Simulation summary

cubic BAs (110) covered by hexagonal PdTe (10-10) by r2SCAN+rVV10 → shortest distance across 2.24 Å, interface dipole -0.172 eV
P63/mmc Zr2InN(0001) on I41/amd ScVO4(101) by r2SCAN+rVV10 → shortest distance across 2.01 Å, interface dipole 1.19 eV
Fm-3m Co2FeAl(110) on P-4m2 InGaP2(100) [zincblende (110)] by r2SCAN+rVV10 → shortest distance across 2.16 Å, interface dipole 0.33 eV
B1 LiF (100) covered by face-centered cubic Al (100) by r2SCAN+rVV10 → shortest distance across 3.09 Å, interface dipole 0.705 eV